Crystal & Symmetry & Method & Remark & Result \\
\hline
NiTiGe & No. 187 & r²SCAN & - & density of states within about 0.2 eV of the Fermi energy 0.625 states/eV per atom; average Fermi velocity 3.180 10⁵ m/s \\
CuPd$_{2}$ & No. 139 & HSE06 & - & average volume per atom 14.0 Å3/atom \\
LiCdSb & F-43m & r2SCAN+rVV10 & without LO-TO splitting & highest phonon wavenumber at q = 0 (without LO–TO splitting) 245 cm-1 \\
Pd$_{14}$YSb & No. 123 & r²SCAN & - & electron occupation of the 4d subshell per yttrium atom 2.0; DOS-weighted average of E − E$_{F}$ over occupied Y 4d states -3.10 eV; electron occupation of the 4d subshell per palladium atom 9.3; DOS-weighted average of E − E$_{F}$ over occupied Pd 4d states -2.50 eV; electron occupation of the 5s subshell per antimony atom 1.5; DOS-weighted average of E − E$_{F}$ over occupied Sb 5s states -10.28 eV \\